{"compound": "orthorhombic barium lanthanum telluride (BaLa₃Te₄)", "space_group": "Cmmm", "method": "r2SCAN+rVV10", "magnetic moment [μB per formula unit]": 0.00}
{"compound": "CsBa2W2ReO12", "space_group": "P2/c", "method": "r²SCAN", "magnetic moment per formula unit [μB]": 0.00}